Computed values

| Compound | Symmetry | Method | Remark | Total spin moment [μB/formula unit] |
|---|---|---|---|---|
| CrHf₂N₂ | I4/mmm | r2SCAN | - | 2.29 |
| Sn₅Se₉ | R3̄m | r²SCAN+rVV10 | - | 0.00 |
| IrPtCu2 | R-3m | r2SCAN | - | 0.41 |
| PuFe3B2 | P6/mmm | PBEsol | doubtful; another spin order may be lower | 2.89 |
| CoPt₂Cu | P4/mmm | r²SCAN+SOC | other calculations of this phase find no net moment | 2.59 |
| Bi₁₀Mo₃O₂₄ | C2 | HSE06 | - | 0.00 |
| MnPtB | Cmcm | r2SCAN | - | 0.00 |
| NaMgCd₃P₃ | Cm | r2SCAN | - | 0.00 |
| LiYb₂Pt₂ | Immm | r2SCAN | the magnetic order is undecided | 0.38 |
| Mn₂RhHg | I4/mmm | r2SCAN | - | 0.00 |
| LiSrCuGeSe₄ | I4̄ | r²SCAN+rVV10 | - | 0.00 |
| BaBiSe₂F | P4/nmm | optB86b-vdW | - | 0.00 |
| Ag₅Ni₂V₃O₁₂ | C2 | r²SCAN+U | - | 0.00 |
| Zr₃CrSe₆ | R3̄ | LDA | another spin order may be lower | 3.75 |
| Ba2CaMoO6 | Fm-3m | HSE06 | - | 0.00 |
| BaCrMoO₆ | Cm | PBEsol | another spin order may be lower | 2.00 |
| BaZnNpO₅ | C2/c | r2SCAN | - | 0.00 |
| La₂ScGaO₆ | R3̄ | r2SCAN | - | 0.00 |
| Rh2NiAg3 | C2/m | HSE06 | another spin order may be lower | 2.83 |
| Cs₂TlAsO₃ | R3m | r2SCAN | - | 0.00 |
| L12 FeNi₃ | Pm3̄m | r2SCAN | - | 5.22 |
| Sc₂CuC | P4/nmm | r2SCAN | - | 0.00 |
| YCo₄Ga | F4̄3m | rMS-RPBEl | - | 4.39 |
| TiNbO4 | I-4m2 | PBEsol | - | 0.59 |